{"formula": "Ba4As2ICl", "sg": "P2/m", "xc": "r2SCAN+rVV10", "electric field gradient (EFG) V_zz at iodine nuclei [×10²¹ V/m²]": -4.25, "(V_xx − V_yy)/V_zz at the I site": 0.32, "magnitude of C_Q(I) [MHz]": 70.8, "frequency of the uppermost I NQR line [MHz]": 20.8, "electric field gradient (EFG) V_zz at chlorine nuclei [×10²¹ V/m²]": -0.57, "(V_xx − V_yy)/V_zz at the Cl site": 0.61}
{"formula": "Ba3BiRuIrO9", "sg": "Cc", "xc": "r2SCAN", "electric field gradient (EFG) V_zz at bismuth nuclei [×10²¹ V/m²]": 3.02, "magnitude of C_Q(Bi) [MHz]": 30.8, "frequency of the uppermost Bi NQR line [MHz]": 5.13, "electric field gradient (EFG) V_zz at ruthenium nuclei [×10²¹ V/m²]": 1.77}